Simulation summary

Compound  Symmetry  System  Method  Remark  Result
CuCoO2  C2/m  -  r2SCAN+U with the gap of HSE06, with independent particles  -  film's extinction coefficient k at 248 nm 0.57; film's refractive index n at 248 nm 2.03
orthorhombic Au₂GeBi  #59  -  r2SCAN  -  mean Bader charge (Au) -0.48 e; mean Bader charge (Ge) 0.48 e; mean Bader charge (Bi) 0.48 e
rhombohedral Ta₄MoSe₁₀  #160  -  HSE06  -  theoretical band gap 0.00 eV
SrSi deposited on H-terminated diamond(001)  -  -  r2SCAN  -  interface energy 0.61 J/m²
monoclinic ZrTi₇C₄  #6  neutral missing Ti atom (VTi) (site 3 of 5), 36-site supercell, all Δμ = 0 relative to the elemental phases  PBEsol  -  formation energy 4.78 eV
silicon  -  interstitial W diffusion, singly positive, unpaired electrons: 1  CCSD(T) embedded in RPA+  If the spin changes on the way, to 3 unpaired electrons, the barrier in r2SCAN could be as low as 2.05 eV; If the spin changes on the way, to 3 unpaired electrons, the barrier in HSE06 could be as low as 1.92 eV  migration barrier (in all three dimensions) 2.37 eV
orthorhombic Na₂BrCl  #65  -  r2SCAN  without LO-TO splitting  highest zone-center phonon 213 cm-1
monoclinic FeH₃C₄PO₄  #9  -  r2SCAN+rVV10  -  distance to the next valence band 0.00 eV
rhombohedral CdAl₄As₄Se  #160  Sm substitutional on Cd (SmCd)  r2SCAN with HSE06 band edges  further charges may be stable  emission width at 300 K (hole capture at charge -1) 0.34 eV
triclinic CsPb₂InCl₈  #2  -  r2SCAN+rVV10  -  electrons per atom (filled shells, Cs 5p) 6.0; band centre from the valence band top (filled shells, Cs 5p) -6.12 eV; electrons per atom (filled shells, Pb 6s) 2.0; band centre from the valence band top (filled shells, Pb 6s) -5.83 eV; electrons per atom (filled shells, Pb 6p) 1.2; electrons per atom (filled shells, In 5s) 0.8
chalcopyrite cadmium germanium arsenide  -  Sb substitutional on As (SbAs), 1 out of 16  r2SCAN  -  substitution energy 0.44 eV
monoclinic BaSr₃Pt₄Te₄  #12  -0.5% [010] uniaxial strain  r2SCAN  -  longest distance from Ba to its first shell of neighbours 3.521 Å; mean transverse strain 0.194 %
tetragonal thorium nitride bromide  #129  -  HSE06  -  theoretical least direct gap 3.79 eV; theoretical band gap with spin-orbit coupling 3.62 eV; theoretical least direct gap with spin-orbit coupling 3.65 eV
orthorhombic HfCuSn  #62  -  r2SCAN  -  formation energy -0.29 eV/atom
monoclinic C₁₆H₁₄BrNO₄  #4  -  r2SCAN+rVV10  -  hole mass (along b) 4.0 m_e; hole mass (at 7° from c) 18 m_e
InGa3Al2N6  C222  -3% biaxial strain in the (001) plane, other dimensions held  r2SCAN  without LO-TO splitting  highest zone-center phonon 781 cm-1
tetragonal B₂PAs  #115  -  r2SCAN  without LO-TO splitting  highest zone-center phonon 767 cm-1
orthorhombic CrFe₂CoP₂  #26  -  r2SCAN  -  shear modulus 98.2 GPa; Young's modulus 242 GPa; Poisson ratio 0.23; density 6.94 g/cm³; hydrostatic bulk modulus 151 GPa; universal anisotropy index 0.14
melt-quenched amorphous GeSbSe (atomic ratio Ge:Sb:Se = 12:19:69)  -  -  r2SCAN+rVV10  a learned potential made the glass  harmonic heat capacity (500 K) 0.284 J/(g K); harmonic heat capacity (600 K) 0.285 J/(g K)
cubic AgIn₂  #225  -  r2SCAN  -  states at the Fermi level 0.34 per eV per atom
tetragonal TlFeBr₂F  #123  -  r2SCAN+U  -  nearest neighbours (Fe–F) 1.97 Å; nearest neighbours (Fe–Br) 2.73 Å; nearest neighbours (Tl–Br) 3.37 Å
tetragonal TiMn₂C  #129  -  r2SCAN  -  plasma frequency 3.96 eV; rms Fermi velocity 4.27 ×10⁵ m/s; resistivity times mean free path 14.0 ×10⁻¹⁶ Ω m²; lowest plasma frequency 0.92 eV; highest plasma frequency 4.81 eV; resistivity times mean free path along best axis 9.54 ×10⁻¹⁶ Ω m²
monoclinic Zn₂CrF₆  #14  -  r2SCAN+U  -  elastic constant (C44) 23.8 GPa; elastic constant (C55) 30.7 GPa; elastic constant (C66) 26.1 GPa; elastic constant (C15) -17.2 GPa; elastic constant (C25) -5.7 GPa; elastic constant (C35) -4.6 GPa
monoclinic KLiTmF₅  #14  -  r2SCAN  4f levels left out  energy above hull 0.0 meV/atom; density 4.92 g/cm³
Cu2CdSnTe2S2  Fmm2  -  HSE06 + SOC  -  undoped carriers of each sign (300 K) 1.4e+14 per cm³; undoped carriers of each sign (600 K) 9.2e+16 per cm³; undoped carriers of each sign (900 K) 1.3e+18 per cm³
rhombohedral TlSrSBr  #160  -  r2SCAN+rVV10  -  electron mass (in the ab plane) 1.4 m_e; electron mass (along c) 2.3 m_e
rhombohedral LaYAl₂O₆  #155  -  r2SCAN  -  formation energy -3.66 eV/atom
monoclinic FeCrO₄F  #15  -  r2SCAN+U  -  electrons per atom (filled shells, F 2p) 5.7; band centre from the valence band top (filled shells, F 2p) -3.15 eV
rhombohedral Ag₆PbF₁₂  #148  -  r2SCAN  -  theoretical band gap with spin-orbit coupling 0.00 eV
orthorhombic Nb₁₂CuSn₃  #47  -  r2SCAN  -  width of hyperbolic range 0.00 eV; mean interband ε2 from 800 to 2500 nm 55
F-43m SiGe(110) on F-43m TbNiSb(110)  -  -  r2SCAN+rVV10  -  work of separation 2.03 J/m²; shortest distance across 2.26 Å; interface dipole 1.40 eV
CuAl₀.₆₂₅In₀.₃₇₅S₂  #122  random substitutional alloy  r2SCAN  -  mean nearest neighbour distances (Al–S) 2.28 Å; mean nearest neighbour distances (In–S) 2.47 Å